Calculated properties

* Bi1 Ga1 Se1 (space group P3m1, no. 156): r2SCAN+rVV10 calculated energy band gap 0.00 eV
* Ag1 Ba2 Pd2 (space group C2/c, no. 15), with the lattice vectors of Sr$_2$Pd$_2$Ag: HSE calculated energy band gap 0.00 eV
* Cs2 F6 Na1 Rh1 (space group Fm$\bar{3}$m, no. 225): HSE calculated energy band gap 4.44 eV
* Sc$_{0.5}$Y$_{0.5}$VO$_4$ (space group I4$_1$/amd, no. 141), random substitutional alloy: HSE calculated energy band gap 4.29 eV
* rutile GeO2 (space group P42/mnm): HSE calculated energy band gap 3.85 eV; vs lab value: band gap = 4.6 eV (rutile)
* Cd5 Ni1 O6 (space group C2/m, no. 12): HISS calculated energy band gap 2.12 eV
* Ga3 Hg3 S3 Se1 Te2 (space group P31m, no. 157): HSE06+D3(BJ) calculated energy band gap 0.00 eV
* ZnSiN2 (space group P3m1), at 3 GPa: HSE calculated energy band gap 2.16 eV
* Hf1 Ni1 P1 Zr1 (space group P2$_1$/m, no. 11): r²SCAN calculated energy band gap 0.00 eV
* LiLa2RuO6 (space group P21/c): r²SCAN calculated energy band gap 1.30 eV
* InTi3Bi5 (space group P6/mmm): r2SCAN+rVV10 calculated energy band gap 0.00 eV
* NbW4V5 (space group P4/mmm), on the lattice of NbW4Mo5: GGA-PBEsol calculated energy band gap 0.00 eV
* hexagonal PtSn, +1.5% (11$\bar{2}$0) biaxial strain: BEEF-vdW calculated energy band gap 0.00 eV; vs lab value: unstrained PtSn (B8_1, P63/mmc): band gap = 0 eV (a metal, no gap)
* Ga1 In3 N5 Sc1 (space group R3m, no. 160), -1.5% (0001) biaxial strain: HSE calculated energy band gap 1.47 eV
* CoAu6Al (space group P4/mmm): GGA-PBEsol (remark: not the ground state) calculated energy band gap 0.00 eV
* Zr2Ru5GeB2 (space group P4/mbm): HSE calculated energy band gap 0.00 eV
* Ba1 Bi1 O3 (space group Imma, no. 74): HSE calculated energy band gap 0.00 eV
* SrCe2Se2F4 (space group I4/mmm): HSE calculated energy band gap 2.16 eV
* K2NaAs (space group P63/mmc): HSE calculated energy band gap 0.75 eV
* As1 H1 K2 (space group Cmcm, no. 63): r2SCAN+rVV10 calculated energy band gap 1.43 eV
* Cd2 O5 U1 (space group C2/c, no. 15): DD-r2SCANH with spin-orbit coupling calculated energy band gap 4.30 eV
* Ge2 Mo1 Ti2 (space group C2/m, no. 12): r²SCAN calculated energy band gap 0.00 eV
* Sb2 Sn1 Zn1 (space group I$\bar{4}$2d, no. 122): PBE0 calculated energy band gap 1.04 eV; vs lab value: band gap = 0.4 eV (chalcopyrite)
* Sr3CaO4 (space group Pm-3m): GW (G₀W₀@r2SCAN) calculated energy band gap 5.80 eV
* Ta2Ni3B2 (space group Cmmm): r²SCAN calculated energy band gap 0.00 eV
* Y4CuTe2Se (space group P2/m): r2SCAN+rVV10 calculated energy band gap 0.00 eV
* Cu2 In1 Nd1 (space group Fm$\bar{3}$m, no. 225), (110) facet, 4.7 Å thin film: LDA+U calculated energy band gap 0.00 eV
* MnP-type PtGe (space group Pnma, no. 62), +1.5% (100) biaxial strain: HSE12s+SOC calculated energy band gap 0.00 eV; vs lab value: unstrained PtGe (B31, Pnma): band gap = 0 eV (a metal, no gap)
* K2SrPa2O7 (space group I4/mmm): HSE calculated energy band gap 5.17 eV
* Co1 Pd2 Pt1 (space group I$\bar{4}$m2, no. 119), with the lattice vectors of CoPtNi$_2$: HSE calculated energy band gap 0.00 eV
* AuCuInGaSe4 (space group I-4): r²SCAN calculated energy band gap 0.00 eV
* CeP2 (space group Cc): r²SCAN calculated energy band gap 0.09 eV